Computed values

PET-OMat-S (machine-learned potential) gives Ga2SeS2 [Imm2, orthorhombic] a unit-cell volume (Z = 2) of 237.9 Å³. DFT-PBEsol predicts that K3AuSeS [R3c, rhombohedral] has a unit-cell volume (hexagonal axes) of 1170 Å³ and a number of atoms in the cell of 36.